Cr$_{3}$Ir$_{2}$Au$_{2}$ (space group No. 123)
functional: r²SCAN
rigidity modulus: 69 GPa
modulus of elasticity in tension: 184 GPa

Cs$_{2}$Mn(SO$_{4}$)$_{2}$·6H$_{2}$O (space group No. 14)
functional: r2SCAN+U
rigidity modulus: 8.8 GPa
modulus of elasticity in tension: 23.6 GPa
transverse contraction ratio: 0.34
crystal density: 2.78 g cm⁻³
B: 24.8 GPa
universal anisotropy index A^U: 0.80
observed: density 2.7375 g/cm³ (Tutton salt, 293 K)